First-principles data

Compound; Space group; Theory; Magnetic Curie temperature [K]; Mean-field transition temperature T_MF [K]; Paramagnetic Curie temperature θ_p [K]; Spin-wave bandwidth [meV]
hexagonal La10Ga3Sb3; P-62m, hexagonal; r2SCAN; 221; 346; 327; 678
tetragonal BaCoZnGa2; P4/mmm, tetragonal; r2SCAN; 190; 239; 239; 196
NbNi9In2; P4/mmm; r2SCAN; 38; 59; 56; 269
orthorhombic VCrRu; Amm2, orthorhombic; r2SCAN; 1150; 1960; -1670; 901
monoclinic Na2RuOsO6; P21/c, monoclinic; r2SCAN; 465; 615; -616; 197
Ni3Ir2Pt2; C2/m; r2SCAN; 368; 502; 450; 883